Boltzmann equation in r2SCAN run on BMoO3 (R-3c), temperature: 300 (remark: without scattering by spins) finished: average lattice thermal conductivity at 300 K (r2SCAN) = 33.0 W m⁻¹ K⁻¹, lowest directional κ_L at 300 K (r2SCAN, phonon BTE) = 30.61 W m⁻¹ K⁻¹, lattice thermal conductivity anisotropy ratio κ_max/κ_min at 300 K (BTE, r2SCAN) = 1.12
Boltzmann equation in r2SCAN run on AlGdO3 perovskite, temperature: 300 (remark: without scattering by spins) finished: average lattice thermal conductivity at 300 K (r2SCAN) = 10.1 W m⁻¹ K⁻¹, lowest directional κ_L at 300 K (r2SCAN, phonon BTE) = 8.94 W m⁻¹ K⁻¹, lattice thermal conductivity anisotropy ratio κ_max/κ_min at 300 K (BTE, r2SCAN) = 1.24
Boltzmann equation in r2SCAN run on phenakite-type Be2GeO4, temperature: 300 finished: average lattice thermal conductivity at 300 K (r2SCAN) = 31.4 W m⁻¹ K⁻¹, lowest directional κ_L at 300 K (r2SCAN, phonon BTE) = 26.68 W m⁻¹ K⁻¹, lattice thermal conductivity anisotropy ratio κ_max/κ_min at 300 K (BTE, r2SCAN) = 1.53, average phonon broadening relative to mode frequency at 300 K from the BTE with the r2SCAN functional = 0.40 %, wave-like tunneling fraction of the lattice thermal conductivity at 300 K from the Boltzmann transport equation with r2SCAN = 2.00 %
Boltzmann equation in r2SCAN run on KVMo2Se6 (P-62m), temperature: 300 finished: average lattice thermal conductivity at 300 K (r2SCAN) = 6.2 W m⁻¹ K⁻¹, lowest directional κ_L at 300 K (r2SCAN, phonon BTE) = 0.58 W m⁻¹ K⁻¹, lattice thermal conductivity anisotropy ratio κ_max/κ_min at 300 K (BTE, r2SCAN) = 15.33, average phonon broadening relative to mode frequency at 300 K from the BTE with the r2SCAN functional = 1.00 %, wave-like tunneling fraction of the lattice thermal conductivity at 300 K from the Boltzmann transport equation with r2SCAN = 1.97 %
Boltzmann equation in r2SCAN run on Ga2GeO5 (P-1), temperature: 300 finished: average lattice thermal conductivity at 300 K (r2SCAN) = 9.72 W m⁻¹ K⁻¹, lowest directional κ_L at 300 K (r2SCAN, phonon BTE) = 8.14 W m⁻¹ K⁻¹, lattice thermal conductivity anisotropy ratio κ_max/κ_min at 300 K (BTE, r2SCAN) = 1.41, average phonon broadening relative to mode frequency at 300 K from the BTE with the r2SCAN functional = 1.68 %, wave-like tunneling fraction of the lattice thermal conductivity at 300 K from the Boltzmann transport equation with r2SCAN = 6.32 %
Boltzmann equation in r2SCAN run on delafossite CoCuO2 (R-3m), temperature: 300 finished: average lattice thermal conductivity at 300 K (r2SCAN) = 108.6 W m⁻¹ K⁻¹, lowest directional κ_L at 300 K (r2SCAN, phonon BTE) = 107.31 W m⁻¹ K⁻¹, lattice thermal conductivity anisotropy ratio κ_max/κ_min at 300 K (BTE, r2SCAN) = 1.04, average phonon broadening relative to mode frequency at 300 K from the BTE with the r2SCAN functional = 1.33 %, wave-like tunneling fraction of the lattice thermal conductivity at 300 K from the Boltzmann transport equation with r2SCAN = 0.09 %
Boltzmann equation in r2SCAN run on BeCu2S4Sn (I-4), temperature: 300 finished: average lattice thermal conductivity at 300 K (r2SCAN) = 6.9 W m⁻¹ K⁻¹, lowest directional κ_L at 300 K (r2SCAN, phonon BTE) = 6.91 W m⁻¹ K⁻¹, lattice thermal conductivity anisotropy ratio κ_max/κ_min at 300 K (BTE, r2SCAN) = 1.01, average phonon broadening relative to mode frequency at 300 K from the BTE with the r2SCAN functional = 2.34 %, wave-like tunneling fraction of the lattice thermal conductivity at 300 K from the Boltzmann transport equation with r2SCAN = 1.80 %